Simulation summary

- Ni₃Co₄Ag (P3m1, trigonal), under biaxial strain of -2.25% in the (0001) plane: EAM (force field) strain energy 12.21 meV per atom, ⟨σ_∥⟩ (tension positive) -7.764 GPa
- pyrochlore lutetium dititanate, under biaxial strain of +0.5% in the (001) plane: PET-OMat-S (machine-learned potential) strain energy 0.697 meV per atom, ⟨σ_∥⟩ (tension positive) 1.934 GPa
- K4HgP2 (R-3m), +1% biaxial strain in the (11-20) plane, other dimensions held: CHGNet 0.3.0 (machine-learned potential) strain energy 0.677 meV per atom, ⟨σ_∥⟩ (tension positive) 0.301 GPa
- Sn₇S₆Se (R3̄, rhombohedral), under biaxial strain of +0.75% in the (112̄0) plane: PBEsol strain energy 0.776 meV per atom, ⟨σ_∥⟩ (tension positive) 0.718 GPa